At the B3LYP level, chalcopyrite lithium gallium telluride shows a volume of the unit cell of 502.6 Å³ and a number of formula units Z of 4.
At the r²SCAN level, tetragonal SrRhPF (P4/nmm) shows a volume of the unit cell (8 atoms) of 140.2 Å³.
According to r2SCAN+rVV10, triclinic GaCrGeS<sub>5</sub> (P-1) has a volume of the unit cell of 633.9 Å³, a number of atoms in the cell of 32 and a volume per atom of 19.81 Å³.
At the GGA-PBE level, hexagonal UReB<sub>3</sub> (P6<sub>3</sub>/mmc) shows a volume of the unit cell of 113.8 Å³, a number of atoms in the cell of 10 and a volume per atom of 11.38 Å³.